First-principles data

Formula & Space group & Case & Method & Result \\
\hline
CsLa$_{2}$Cl$_{8}$ & Cmmm & - & r2SCAN+rVV10 & ΔE$_{hull}$ 38 meV per atom; crystal binding energy relative to isolated atoms 4.31 eV per atom; DOS(E$_{F}$) 0.04 per eV per atom; bare Sommerfeld coefficient 1.2 mJ/(mol K²); ρ 3.51 g/cm^3 \\
Rb$_{3}$AuSi$_{4}$ & Pmmn & - & r2SCAN & molar heat capacity at constant volume at 50 K 92.0 J/(mol K); molar heat capacity at constant volume at 100 K 134.4 J/(mol K); molar heat capacity at constant volume at 200 K 172.0 J/(mol K); molar heat capacity at constant volume at 298 K 184.8 J/(mol K); molar heat capacity at constant volume at 600 K 195.2 J/(mol K); molar heat capacity at constant volume at 1000 K 198.4 J/(mol K) \\
La3Y2Ga3O12 & Ia-3d & - & r2SCAN & S$_{vib}$(50 K) 26 J/(mol K); S$_{vib}$(100 K) 104 J/(mol K); S$_{vib}$(200 K) 276 J/(mol K); S$_{vib}$(298 K) 422 J/(mol K); S$_{vib}$(600 K) 730 J/(mol K); S$_{vib}$(1000 K) 974 J/(mol K) \\
CsCoScSe$_{3}$ & Cmcm & - & r2SCAN+rVV10 & S$_{vib}$(50 K) 36.0 J/(mol K); S$_{vib}$(100 K) 93.0 J/(mol K); S$_{vib}$(200 K) 177.6 J/(mol K); S$_{vib}$(298 K) 233.4 J/(mol K); S$_{vib}$(600 K) 335.4 J/(mol K); S$_{vib}$(1000 K) 411.6 J/(mol K) \\
HfPdFeGa & I-4m2 & +3.6% shear strain between [001] and [110] & PBEsol+DMFT & Sommerfeld coefficient γ 20.872 mJ/(mol K²) \\
Mn$_{2}$CoAu & P4/mmm & - & r2SCAN & ΔE$_{hull}$ 14 meV per atom; crystal binding energy relative to isolated atoms 3.91 eV per atom; DOS(E$_{F}$) 0.31 per eV per atom; bare Sommerfeld coefficient 2.92 mJ/(mol K²); ρ 10.66 g/cm^3; formation energy E$_{f}$ calculated with spin–orbit coupling (SOC) -0.269 eV per atom \\
BaNi3Li2 & P6/mmm & - & PBEsol+DMFT & Sommerfeld coefficient γ 10.386 mJ/(mol K²) \\
Y$_{3}$Cu$_{2}$Sn$_{4}$ & C2/m & - & r2SCAN & ΔE$_{hull}$ 43 meV per atom; crystal binding energy relative to isolated atoms 4.31 eV per atom; DOS(E$_{F}$) 0.28 per eV per atom; bare Sommerfeld coefficient 5.94 mJ/(mol K²); ρ 6.92 g/cm^3; formation energy E$_{f}$ calculated with spin–orbit coupling (SOC) -0.625 eV per atom \\
CoPt$_{6}$Ni$_{5}$ & Cmmm & - & PBEsol+DMFT & Sommerfeld coefficient γ 98.77 mJ/(mol K²) \\
niobium gallium carbide MAX phase (Nb2GaC) & P6$_{3}$/mmc & +1.6% biaxial strain in the (10-10) plane & PBEsol+DMFT & Sommerfeld coefficient γ 4.656 mJ/(mol K²) \\
Sc$_{8}$GaTe$_{3}$ & Pm & - & r2SCAN & ΔE$_{hull}$ 0.0 meV per atom; crystal binding energy relative to isolated atoms 4.33 eV per atom; DOS(E$_{F}$) 0.64 per eV per atom; bare Sommerfeld coefficient 18.2 mJ/(mol K²); ρ 4.80 g/cm^3; formation energy E$_{f}$ calculated with spin–orbit coupling (SOC) -0.840 eV per atom \\
La$_{6}$Co$_{2}$Ir & P-31m & - & r2SCAN+rVV10 & ΔE$_{hull}$ 118 meV per atom; crystal binding energy relative to isolated atoms 4.91 eV per atom; DOS(E$_{F}$) 0.82 per eV per atom; bare Sommerfeld coefficient 17.37 mJ/(mol K²); ρ 6.64 g/cm^3; formation energy E$_{f}$ calculated with spin–orbit coupling (SOC) -0.123 eV per atom \\